Simulation summary

compound & symmetry & case & measured & method & remark & static dielectric constant κ \\
\hline
Zn2Ga3AlO8 & R-3m & +1.5% biaxial strain in the (0001) plane & - & PBEsol & - & 11 \\
Rb$_3$CdH$_5$ & No. 140 & under biaxial strain of +0.8% in the (001) plane & - & PBEsol & - & 9 \\
SrLaAlO4 & I4mm & - & SrLaAlO4 (tetragonal, I4/mmm): static permittivity = 16.8 (approximate) & r²SCAN & - & 20 \\
SrPbTeO$_6$ & No. 149 & - & - & PBEsol & - & 11 \\
ordered Mg$_{0.75}$Cd$_{0.25}$O & No. 31 & - & - & r²SCAN & - & 7 \\
GdCuO2 & P63/mmc & - & - & PBEsol & - & 12 \\
PtRb$_2$Cl$_6$ & Fm$\bar{3}$m, no. 225 & - & - & r2SCAN and r2SCAN+rVV10 & - & 5 \\
CuK$_4$RbO$_2$Te & P4/mmm & - & - & PBEsol & doubtful & 8 \\